Calculated properties

compound & space group & theory & result \\
\hline
tetragonal Fe2 Mo1 Pt1 & I-4m2, no. 119 & r2SCAN & EFG asymmetry parameter η at the Mo site 0.00 \\
hexagonal B2 Ge1 Nb4 P1 & P-6m2, no. 187 & r2SCAN & EFG asymmetry parameter η at the P site 0.00 \\
TaMnPt2 & P4/mmm & r2SCAN & EFG asymmetry parameter η at the Ta site 0.00; main component V_zz of the EFG tensor at Mn 2.14 ×10²¹ V/m²; EFG asymmetry parameter η at the Mn site 0.00 \\
monoclinic Ni2 Pd1 Pt2 & C2/m, no. 12 & r2SCAN & EFG asymmetry parameter η at the Ni site 0.99; unsigned quadrupole coupling constant (QCC) of Ni 9.67 MHz; highest NQR transition frequency for Ni 5.57 MHz; main component V_zz of the EFG tensor at Pd -2.09 ×10²¹ V/m²; EFG asymmetry parameter η at the Pd site 0.79 \\
cubic As1 Cu3 Se4 & P-43m, no. 215 & r2SCAN & EFG asymmetry parameter η at the Se site 0.00 \\
tetragonal ordered Sr3In0.5Al0.5 & I4/mmm, no. 139 & r2SCAN & EFG asymmetry parameter η at the In site 0.00; EFG asymmetry parameter η at the Al site 0.00 \\
cubic spinel zinc thioaluminate & - & r2SCAN & EFG asymmetry parameter η at the S site 0.00; unsigned quadrupole coupling constant (QCC) of S 4.82 MHz; highest NQR transition frequency for S 2.41 MHz \\
L10 CrPt & P4/mmm, no. 123 & r2SCAN & EFG asymmetry parameter η at the Cr site 0.00 \\